1. rock-salt lead(II) selenide (Fm-3m): PW91 volume of the unit cell (8 atoms) 238.4 Å³